Simulation summary

Fluorine replacing oxygen (F_{O}) in orthorhombic PbUO4 (lead uranate) [Pbcm, No. 57] (crystallographic site 8e at (0.3, 0.09, 0.58), synthesis conditions most favoring the defect) was studied in r2SCAN with HSE06 band edges, where its formation energy with Fermi level in mid gap equals 0.06 eV. monoclinic NiIr [C2/m, No. 12] was studied in DFT-r2SCAN, where its states at the Fermi level per eV per atom of its element (Ni 3d) equals 1.04 and its states at the Fermi level per eV per atom of its element (Ir 5d) equals 0.85. Within DFT-r2SCAN, hexagonal TaCoB4 [P6/mmm, No. 191] is found to have a states at the Fermi level of 0.17 per eV per atom. Within DFT-r2SCAN, orthorhombic Ca2CuN [Cmcm, No. 63] is found to have a mean Bader basin volume (Ca) of 14.1 Å³, a mean Bader basin volume (Cu) of 27.5 Å³ and a mean Bader basin volume (N) of 20.6 Å³. Ni4Rh [I4/m] was studied in DFT-r2SCAN, where its largest atomic moment equals 0.88 μB, its magnetisation equals 0.82 T, its size of the spin polarisation at Fermi level equals 74 % and its lead of parallel spins over the best other order equals 88 meV per magnetic atom. hexagonal TaV3Te8 [P-6m2, No. 187] was studied in r2SCAN+rVV10, where its electrons per atom (filled shells, Te 5p) equals 4.3 and its band centre from the Fermi level (filled shells, Te 5p) equals -2.88 eV. Within DFT-r2SCAN, Pb2SSe [R-3m] is found to have a lowest optical phonon at the zone centre (negative if imaginary) of 31.91 cm⁻¹. Within r2SCAN and r2SCAN+rVV10, CdZnSe2 [P-4m2] is found to have a static dielectric constant of 9.7.